{"formula": "Ce₂TaWN₆", "sg": "P2₁/c, #14", "xc": "DFT-r2SCAN", "magnitude of ms(Ce) with SOC [μB]": 0.08}
{"formula": "CrMnIr₂", "sg": "Pmm2, #25", "xc": "DFT-r2SCAN", "magnitude of ms(Cr) with SOC [μB]": 2.68, "magnitude of ms(Mn) with SOC [μB]": 3.41}
{"formula": "Ni₂RhAu", "sg": "P4/mmm, #123", "xc": "DFT-r2SCAN", "magnitude of ms(Ni) with SOC [μB]": 0.86, "magnitude of ms(Rh) with SOC [μB]": 0.96, "total spin magnetic moment with spin-orbit coupling [μB per formula unit]": 2.54}
{"formula": "KNpH₂Br₈", "sg": "P1̄, #2", "xc": "r²SCAN+rVV10", "magnitude of ms(Np) with SOC [μB]": 2.18}